| Crystal | Space group | System | Theory | Magnetization M [Bohr magnetons per atom] |
|---|---|---|---|---|
| monoclinic K₃Ce₂InS₆ | C2/m, monoclinic | - | r2SCAN+rVV10 | 0.00 |
| orthorhombic RuIr₃Cu₂B₃ | Amm2, orthorhombic | - | r2SCAN | 0.02 |
| trigonal TlNiInCl₆ | P312, trigonal | - | r2SCAN+U+rVV10 | 0.00 |
| orthorhombic NiPt₃O₆ | Pbam, orthorhombic | - | r2SCAN+U | 0.00 |
| orthorhombic LaCrFe₁₁ | Imm2, orthorhombic | - | r2SCAN | 1.90 |
| tetragonal ordered HgSn₀.₅Ge₀.₅As₂ | I4̄, tetragonal | - | r2SCAN+rVV10 | 0.00 |
| beta-LiAl | Fd-3m | - | r2SCAN | 0.00 |
| monoclinic CdSnAsP | Cc, monoclinic | - | r2SCAN | 0.00 |
| alpha-PtO₂ | P3̄m1, trigonal | - | rev-vdW-DF2 | 0.00 |
| 1T-VTe₂ | P3̄m1, trigonal | +1% uniaxial deformation along [0001] | rev-vdW-DF2+SOC | 0.25 |
| tetragonal Ag₃In₈Ga | P422, tetragonal | - | r2SCAN | 0.00 |
| orthorhombic CeYbAl₂O₆ | Imm2, orthorhombic | - | r2SCAN+U | 0.00 |
| SrCo2Cl6 | C2/c | - | r2SCAN+U+rVV10 | 0.00 |
| AlSi2Bi | I4/mmm | - | r2SCAN+rVV10 | 0.00 |
| monoclinic Pd₇Ni₃ | C2/m, monoclinic | - | PBEsol | 0.45 |
| tetragonal Rb₄NbO₄ | I4̄, tetragonal | - | r2SCAN+rVV10 | 0.08 |